Computed values

With HSE06, we obtain for interstitial Ag (Ag$_\text{i}$) in a-O$_{45.45}$Hf$_{18.18}$Si$_{18.18}$N$_{18.18}$ (avg. over sites) (remark: this method missed its lab check in oxides; a learned potential made the glass; only 2 of 6 sites gave a value) a vertical level below conduction band (charge +2 to +3) of 5.32 eV, a vertical level above valence band (charge +2 to +1) of 1.75 eV and a vertical level below conduction band (charge +2 to +1) of 2.47 eV.